Q: What does r²SCAN give for Ta2MoFe in Fm-3m, #225?
A: The total magnetic moment per formula unit is 0.00 μB.

Q: What does r²SCAN+rVV10 give for ZnBeSe2 in P-4m2?
A: The net magnetic moment is 0.00 μB/formula unit.

Q: What does r²SCAN+U give for nickel(III) oxide in Cc, #9?
A: The net moment is 2.0 μB/formula unit.

Q: What does r²SCAN+rVV10 give for Na7Mg8CdOF23 in Pm?
A: The total spin moment is 0.00 μB per formula unit.

Q: What does r²SCAN-L give for CoPdNi3 in Imm2, #44 (remark: another spin order may be lower)?
A: The net magnetic moment is 4.12 μB per formula unit.

Q: What does r²SCAN+rVV10 give for CaTi4Te8 in R-3m, #166?
A: The total magnetic moment is 0.00 μB/formula unit.

Task: estimate the r²SCAN result for ZrCoCuAl in F-43m, #216.
Answer: total magnetic moment 0.00 μB/formula unit

Q: What does r²SCAN give for CeCo9Ge4 in I4/mcm, #140 (remark: the magnetic order is undecided)?
A: The total spin moment is 13.93 μB per formula unit.

Task: estimate the optB86b-vdW result for CdI2-type silicon disulfide.
Answer: total magnetic moment per formula unit 0.00 μB

Q: What does r²SCAN give for Ca6InAl2 in Immm?
A: The magnetic moment per formula unit is 0.74 μB.

Task: estimate the MS2 result for α-manganese telluride in P63/mmc, #194 (remark: not the ground state).
Answer: magnetic moment 4.35 μB per formula unit

Q: What does r²SCAN+rVV10 give for copper(I) sulfide in P4212, #90?
A: The total magnetic moment is 0.00 μB per formula unit.